{"formula": "Al2Au7Sn2", "sg": "No. 2", "xc": "DFT-r2SCAN", "average volume of gold atoms by Bader partitioning [Å³]": 22.8, "average volume of aluminum atoms by Bader partitioning [Å³]": 6.8, "average volume of tin atoms by Bader partitioning [Å³]": 20.6}
{"formula": "C13H8N2OTe", "sg": "C2", "xc": "r²SCAN+rVV10", "average volume of carbon atoms by Bader partitioning [Å³]": 10.5, "average volume of hydrogen atoms by Bader partitioning [Å³]": 6.6, "average volume of oxygen atoms by Bader partitioning [Å³]": 18.7, "average volume of nitrogen atoms by Bader partitioning [Å³]": 15.7, "average volume of tellurium atoms by Bader partitioning [Å³]": 30.4}